Q: What does r²SCAN give for trigonal V4CP2N [P-3m1]?
A: The principal component of the electric field gradient at the carbon site is 0.38 ×10²¹ V/m², the η_Q(C) is 0.00, the principal component of the electric field gradient at the phosphorus site is -3.73 ×10²¹ V/m², the η_Q(P) is 0.00, the principal component of the electric field gradient at the nitrogen site is 0.24 ×10²¹ V/m² and the η_Q(N) is 0.00.

Task: estimate the HSE result for monoclinic CuHgH2F6 [P2_1/c].
Answer: calculated direct band gap 4.32 eV and calculated fundamental gap including spin–orbit effects 4.16 eV

Task: estimate the HSE result for Cs2Rb3NpO6 [C2/m].
Answer: calculated energy gap 3.2 eV

Q: What does r²SCAN give for orthorhombic Ca2GaAlO5 [Ima2]?
A: The root-mean-square displacement of Ca along one axis at 0 K is 0.046 Å, the root-mean-square displacement of Ga along one axis at 0 K is 0.037 Å, the root-mean-square displacement of Al along one axis at 0 K is 0.046 Å and the root-mean-square displacement of O along one axis at 0 K is 0.055 Å.

Q: What does r²SCAN give for monoclinic PdP2 [C2/c]?
A: The principal component of the electric field gradient at the phosphorus site is -6.35 ×10²¹ V/m² and the η_Q(P) is 0.65.

Q: What does r²SCAN give for triclinic LuMoO4Cl [P-1]?
A: The rms displacement of Lu along the a axis at 298 K is 0.079 Å, the root-mean-square displacement of lutetium atoms along b at 298 K is 0.080 Å, the u_rms of Lu along c at 298 K is 0.088 Å, the rms displacement of Mo along the a axis at 298 K is 0.082 Å, the root-mean-square displacement of molybdenum atoms along b at 298 K is 0.073 Å and the u_rms of Mo along c at 298 K is 0.083 Å.

Q: What does r²SCAN give for Ac2CdOsO8 [P-1]?
A: The principal component of the electric field gradient at the cadmium site is -31.5 ×10²¹ V/m², the η_Q(Cd) is 0.79, the principal component of the electric field gradient at the actinium site is -20.4 ×10²¹ V/m² and the η_Q(Ac) is 0.84.

Q: What does r²SCAN give for orthorhombic La3RuAu2 [Cmmm]?
A: The La-5d N(E_F) per eV per La atom is 0.70, the La-4f N(E_F) per eV per La atom is 0.094, the Ru-4d N(E_F) per eV per Ru atom is 0.48 and the Au-5d N(E_F) per eV per Au atom is 0.077.

Q: What does r²SCAN + SOC give for monoclinic CdHfSiO5 [C2/c]?
A: The spin splitting of the valence band is 0.00 meV, the VB spin-splitting coefficient α is 0.00 eV Å, the CB spin splitting is 0.00 meV and the conduction-band spin-splitting constant α is 0.00 eV Å.

Task: estimate the GGA-PBEsol result for La2PtNi3 [R-3m].
Answer: density of states N(E) averaged over approximately E_F ± 0.2 eV 0.572 states/eV per atom, G_Hill 44.55 GPa, VRH Young's modulus 119.9 GPa, single-crystal elastic constant C11 189.9 GPa, single-crystal elastic constant C12 98.14 GPa and single-crystal elastic constant C13 97.99 GPa

Q: What does r²SCAN+U+rVV10 give for Cs3KMn2Br8 [P-3m1]?
A: The magnetic moment is 0.0 μB/atom.

Q: What does GGA-PBEsol give for hexagonal ZrMn6AlSn5 [P-6m2]?
A: The heat of formation is -0.2 eV/atom.

Q: What does r²SCAN give for Fe62B31C7 amorphous alloy (at.%) (remark: a learned potential made the glass)?
A: The density is 6.95 g/cm^3.

Q: What does r²SCAN+rVV10 give for R-3m B(11-20) on F-43m GaAs(110)?
A: The interfacial work of separation is 1.65 J/m², the shortest film–substrate distance is 1.98 Å and the dipole potential step across the interface is -0.752 eV.

Q: What does r²SCAN give for orthorhombic Sc6Ir5In [Immm]?
A: The per-atom electron population of the occupied In(5p) states is 2.6 and the centre of gravity of the occupied In 5p states with respect to the Fermi energy is -2.96 eV.

Task: estimate the HSE result for a chemically disordered alloy of WxMo1−xS2 (x = 0.238) [P6_3/mmc].
Answer: calculated energy gap 1.5 eV

Q: What does r²SCAN shifted to the HSE06 gap + SOC give for rhombohedral Cs2TlCl3 [R-3c]?
A: The static refractive index n(0) is 1.75, the electronic dielectric constant is 3.08, the index of refraction at 589 nm is 1.80, the birefringence Δn at long wavelengths is 0.043, the birefringence Δn at 589 nm is 0.050 and the constringence is 23.

Task: estimate the r²SCAN result for orthorhombic BaIrO2 [Cmcm].
Answer: d ln M/d ln V 0.92 and bulk modulus under hydrostatic loading 85.2 GPa

Q: What does r²SCAN shifted to the HSE06 gap give for tetragonal CaGeP2 [I-42d]?
A: The calculated energy difference ΔE (absorption onset minus band gap) is 0.99 eV, the threshold energy for direct absorption of 10 per micrometer is 2.80 eV, the direct-transition absorption coefficient α(589 nm) is 0.00 per μm and the η_max of an ideal 0.5 μm thick solar cell (direct transitions only) is 7.5 %.

Task: estimate the r²SCAN+rVV10 result for SrCeAsP [R3m].
Answer: DOS effective mass m_d* of the conduction band 20 m_0, effective density of states in the conduction band at 300 K 2.3e+21 cm^-3, energy offset of the second conduction band from the first 0.05 eV, m_h 1.3 m_0, density-of-states mass m_d* for holes 2.1 m_0 and effective DOS N_v (T = 300 K) 7.9e+19 cm^-3

Q: What does r²SCAN+rVV10 give for trigonal NbS [P3m1]?
A: The density of states N(E) averaged over approximately E_F ± 0.4 eV is 0.565 states/eV per atom.

Q: What does TASK give for Li2PbSnS2Se2 [P2] (-0.75% biaxial strain in the (001) plane)?
A: The calculated lowest direct bandgap is 3.108 eV.

Task: estimate the r²SCAN result for monoclinic Ca3Al2As4 [C2/c].
Answer: electron effective mass m* 0.94 m_0

Q: What does GGA-PBEsol give for orthorhombic Y3Sc2InN6 [Cmmm]?
A: The directional harmonic mean hole mass ⟨1/m_h*⟩⁻¹ is 0.414 m_0.

Q: What does r²SCAN give for trigonal CaBiTeO6 [P-31c]?
A: The heat of formation is -1.6 eV/atom.

Task: estimate the r²SCAN+rVV10 result for monoclinic Ta2VBi [P2_1/m].
Answer: magnetic moment 0.0 μB/atom

Q: What does r²SCAN give for tetragonal YZr8 [I4/mmm]?
A: The ε′(633 nm) is -5.8 and the optical dielectric constant (imaginary part, 633 nm) is 17.

Task: estimate the r²SCAN result for cubic K2ThTeO6 [Fm-3m].
Answer: max. phonon frequency 799 1/cm, first moment of the normalized phonon density of states 304 1/cm, Debye temperature θ_D from the average phonon frequency 583 K, width of the largest phonon bandgap 132 1/cm, zero-point vibrational energy (ZPVE) 56.5 meV per atom and gravimetric heat capacity at constant volume (298 K) 0.380 J/(g K)

Task: estimate the r²SCAN+rVV10 shifted to the HSE06 gap result for triclinic C14H18CuN4O14 [P-1].
Answer: static refractive index n(0) 1.63, electronic dielectric constant 2.65, index of refraction at 589 nm 1.65, birefringence Δn at long wavelengths 0.263, birefringence Δn at 589 nm 0.280 and constringence 48

Q: What does r²SCAN+U give for double perovskite La2NiTiO6 (300 K)?
A: The median MFP of heat-carrying phonons is 74 nm, the median v_g of heat-carrying phonons is 3.2 km s⁻¹ and the median phonon scattering time for heat-carrying modes is 15 ps.

Task: estimate the r²SCAN result for orthorhombic MoCr2B4 [Immm].
Answer: Mo-4d N(E_F) per eV per Mo atom 0.50, Cr-3d N(E_F) per eV per Cr atom 0.71 and B-2p N(E_F) per eV per B atom 0.082

Q: What does HSE give for tetragonal RbGa3 [I-4m2]?
A: The calculated energy gap is 0.6 eV.